{"formula": "B1 LaP", "xc": "DFT-PBEsol", "conventional cell volume [Å³]": 213.5, "number of atoms in the cell": 8}
{"formula": "BaRuN₃", "sg": "No. 63", "xc": "DFT (r2SCAN)", "conventional cell volume [Å³]": 320.0, "number of atoms in the cell": 20, "volume per atom [Å³]": 16.00}
{"formula": "YScSe₂", "sg": "No. 166", "xc": "DFT-PBEsol", "volume of the conventional unit cell (hexagonal axes, 12 atoms) [Å³]": 255.7, "volume per atom [Å³]": 21.31}
{"formula": "RhPtAl₂", "sg": "No. 123", "xc": "DFT (r2SCAN)", "cell volume V [Å³]": 55.22, "number of formula units Z": 1}
{"formula": "Cs₂Sr₂PAs", "sg": "No. 99", "xc": "B1WC", "unit cell volume (6 atoms) [Å³]": 232.3}
{"formula": "BaSrPbS₄", "sg": "No. 11", "xc": "DFT-PBEsol", "unit cell volume (Z = 2) [Å³]": 393.5}
{"formula": "TlBi2O4I", "sg": "P4/mmm", "xc": "optB86b-vdW", "cell volume [Å³]": 148.9, "number of formula units Z": 1}
{"formula": "PmMg₁₄SnBi₉", "sg": "No. 2", "xc": "DFT (r2SCAN)", "volume of the conventional unit cell (25 atoms) [Å³]": 772.5, "volume per atom [Å³]": 30.90}
{"formula": "BeZn₃TeS₃", "sg": "No. 160", "xc": "DFT (r2SCAN)", "volume of the unit cell (hexagonal axes) [Å³]": 485.9, "number of atoms in the cell": 24, "volume per atom [Å³]": 20.24}
{"formula": "AgScGeSe₃", "sg": "No. 160", "xc": "DFT (r2SCAN)", "cell volume V (hexagonal axes, 18 atoms) [Å³]": 430.0}
{"formula": "Y3ScO6", "sg": "Ia-3", "xc": "hybrid DFT (HSE06)", "unit cell volume (80 atoms) [Å³]": 1126}
{"formula": "SnTe2", "sg": "Fd-3m", "xc": "SCAN", "unit-cell volume (Z = 16) [Å³]": 1595}